First-principles data

According to r2SCAN+rVV10, Nb₃Mo₃AlSn [No. 25] has a spectral width of the hyperbolic region of 0.00 eV, a metric chroma (C*) of 3, a lightness in CIE L*a*b* colour space of 79, a CIELAB a* of 2, a b* color value (+ yellow, − blue) of -2 and a smallest eigenvalue of the plasma frequency tensor of 2.08 eV.